First-principles data

Q: What does PBEsol give for cubic Ag₃CuBr₄ [Pm3̄m]?
A: The bulk modulus is 55 GPa.

Task: estimate the HSE06 result for tetragonal TlKCl₂ [P4/nmm].
Answer: calculated least direct gap 3.79 eV

Task: estimate the PBE result for monoclinic NbTaP₂ [C2/m].
Answer: density 8.395 g/cm³, mean distance to the nearest neighbour 2.461 Å, lattice constant a 12.02 Å, lattice constant b 3.490 Å, lattice constant c 6.368 Å and β of the conventional cell 95.94 °

Q: What does PET-OMat-S (machine-learned potential) give for monoclinic BiCo₂AuO₄ [C2/m] ((001) biaxial strain, ε = -1%)?
A: The volume is 12.2 Å³ per atom.

Task: estimate the r2SCAN+rVV10 result for cubic ReLaN₃ [Pm3̄m].
Answer: density 10.01 g/cm³, energy above competing phases -110 meV/atom, cohesive energy 6.34 eV/atom and states at Fermi level 0.20 per eV per atom

Task: estimate the r2SCAN+rVV10 result for a (0 0 1) slab of monoclinic HfSeS [P2₁/m].
Answer: surface energy 0.15 J/m²

Task: estimate the WC result for rhombohedral Sb ((101̄0) biaxial strain, ε∥ = +2%, ε⊥ = 0) (remark: doubtful).
Answer: density of states within about 0.2 eV of the Fermi level 0.070 states/eV per atom

Q: What does r2SCAN give for rhombohedral GaPtRa₂ [R3m]?
A: The magnetic moment is 0.10 μB per atom.